DFT results

We ran r2SCAN+rVV10 on Pnma CaTiO3(010) on P63/mmc CuScO2(11-20) and found that its separation work is 1.73 J/m2, its shortest interatomic distance across the interface is 1.92 angstrom and its potential step due to the interface dipole is 0.880 eV.
When P63/mmc Ti(10-11) on Fdd2 Ba3P4(110) is calculated with r2SCAN+rVV10 (remark: this method failed a lab check: work of separation), the separation work is 2.58 J/m2.
We ran r2SCAN+rVV10 on P-31m BaSb2O6(10-12) on Cmc21 SrBi2Ta2O9(100) and found that its separation work is 1.25 J/m2, its shortest interatomic distance across the interface is 2.02 angstrom and its potential step due to the interface dipole is 2.10 eV.
We ran r2SCAN+rVV10 on a BaSiO3(001) [P212121]/MoTe2(0001) [P63/mmc] junction and found that its separation work is 0.307 J/m2, its shortest interatomic distance across the interface is 3.20 angstrom and its potential step due to the interface dipole is -0.337 eV.
When Ag(111) deposited on MgF2(110) (rutile type) is calculated with r2SCAN+rVV10 (remark: this method failed a lab check: a work of adhesion's change between two substrates), the ideal work of separation (W_sep) is 0.49 J/m2, the work of adhesion (limited to the metal's work of cohesion) is 0.49 J/m2 and the contact angle is 127 degrees.
We ran r2SCAN+rVV10 on a CdTe(110) [F-43m]/Si(110) [Fd-3m] junction, fit 3 and found that its separation work is 1.22 J/m2, its shortest interatomic distance across the interface is 2.49 angstrom and its potential step due to the interface dipole is -0.758 eV.
When P6/mmm VB2(10-11) on I-42d CuAlS2(101) is calculated with r2SCAN+rVV10 (remark: this method failed a lab check: work of separation), the separation work is 1.16 J/m2.
When a CaMg2As2(0001) [P-3m1]/CdP2(100) [Pna21] junction is calculated with r2SCAN+rVV10, the separation work is 0.82 J/m2, the shortest interatomic distance across the interface is 2.51 angstrom and the potential step due to the interface dipole is -0.69 eV.
We ran r2SCAN+rVV10 on I4/mcm RbN3(112) on P63/mmc MoSe2(0001) and found that its separation work is 0.264 J/m2, its shortest interatomic distance across the interface is 3.31 angstrom and its potential step due to the interface dipole is -0.503 eV.
When a GdTaO4(11-1) [P2/c]/Ca4Bi2O(001) [I4/mmm] junction is calculated with r2SCAN+rVV10, the separation work is 0.685 J/m2, the shortest interatomic distance across the interface is 2.31 angstrom and the potential step due to the interface dipole is -0.278 eV.
When Pm-3m LaZn(100) on I-42d CdGeAs2(100) is calculated with r2SCAN+rVV10 (remark: this method failed a lab check: work of separation), the separation work is 2.96 J/m2.
We ran r2SCAN+rVV10 on P6/mmm HfB2(0001) on P4/mmm FePd(101) and found that its separation work is 4.64 J/m2, its shortest interatomic distance across the interface is 2.57 angstrom and its contact potential difference is 0.15 eV.
When an YSi2(10-11) [P6/mmm]/ZnO(11-20) [P63mc] junction is calculated with r2SCAN+rVV10 (remark: this method failed a lab check: work of separation), the separation work is 1.58 J/m2.
We ran r2SCAN+rVV10 on a SrBi2Ta2O9(100) [Cmc21]/HfO2(001) [P42/nmc] junction and found that its separation work is 2.10 J/m2, its shortest interatomic distance across the interface is 2.07 angstrom and its potential step due to the interface dipole is -0.01 eV.
When a KrF2(101) [I4/mmm]/BaSiO3(001) [P212121] junction is calculated with r2SCAN+rVV10, the separation work is 0.306 J/m2, the shortest interatomic distance across the interface is 2.40 angstrom and the potential step due to the interface dipole is 1.91 eV.
When an IrF3(01-12) [R-3c]/TaON(100) [P21/c] junction is calculated with r2SCAN+rVV10, the separation work is 1.96 J/m2, the shortest interatomic distance across the interface is 2.02 angstrom and the potential step due to the interface dipole is 1.39 eV.